Simulation summary

- HfNbGaC (P-3m1): r2SCAN unit-cell volume 122.5 Å³, number of atoms in the cell 8
- ZrSeTe (P6₃mc): PBE+D3(BJ) unit-cell volume (Z = 2) 160.4 Å³
- CuH (Fm-3m): AM05 unit-cell volume 55.63 Å³, number of formula units Z 4
- Sn₂Sc₂Te₅ (P-3m1): rev-vdW-DF2 unit-cell volume 279.7 Å³, number of atoms in the cell 9
- Sc₂GeS₄ (C2/m): PBEsol unit-cell volume 291.8 Å³, number of atoms in the cell 14
- HfTi₂Ga (Pmmm): PET-MAD-S 1.6 (machine-learned potential) unit-cell volume 70.95 Å³, number of atoms in the cell 4, volume per atom 17.74 Å³
- ZrGe₅N₈ (R-3m): PBEsol unit-cell volume (hexagonal axes) 447.4 Å³, number of atoms in the cell 42
- C11b Cr₂Al (I4/mmm): HSE06 unit-cell volume 73.20 Å³, number of formula units Z 2, volume per atom 12.20 Å³
- ZrTaNb (Cm): r2SCAN unit-cell volume 117.0 Å³, number of atoms in the cell 6
- Ba₃Sb₂ (Fddd): HSE06 unit-cell volume (80 atoms) 4526 Å³
- C₃H₃BrN₂S₃ (P2₁/m): r2SCAN+rVV10 unit-cell volume (Z = 2) 384.3 Å³
- InAuO (Cmme): BLYP unit-cell volume 281.9 Å³, number of formula units Z 4, volume per atom 23.49 Å³
- ZrPtSi₃ (P2/m): r2SCAN unit-cell volume 166.6 Å³, number of formula units Z 2
- CuInSbO₄ (Imma): r2SCAN+D4 unit-cell volume (Z = 4) 376.0 Å³, volume per atom 13.43 Å³
- MgZn₇O₈ (Fm-3m): PBEsol unit-cell volume 618.4 Å³, number of formula units Z 4
- tetragonal SiS₂ (I-42d): r2SCAN unit-cell volume 268.3 Å³, number of formula units Z 4
- Al₂SbBi (R3m): MACE-MPA-0 (machine-learned potential) unit-cell volume (hexagonal axes, Z = 3) 377.4 Å³, volume per atom 31.45 Å³
- Sr3PtP2 (Pnma): r2SCAN+rVV10 unit-cell volume 624.2 Å³, number of formula units Z 4
- Ni₃TlBiS₂ (R-3m): r2SCAN unit-cell volume (hexagonal axes, Z = 3) 370.9 Å³
- SiP (P-3m1): r2SCAN+D3(BJ) unit-cell volume (Z = 2) 81.66 Å³, volume per atom 20.42 Å³
- TaSiC₂ (P3m1): PBE unit-cell volume (12 atoms) 148.9 Å³
- Ti4Al2CN (P-3m1): r2SCAN unit-cell volume 107.6 Å³, number of atoms in the cell 8
- Eu4MgSi2N6 (Fddd): PBE+U unit-cell volume 1610 Å³, number of formula units Z 8
- Fe₂As (P4/nmm): SevenNet-l3i5 (machine-learned potential) unit-cell volume (6 atoms) 76.87 Å³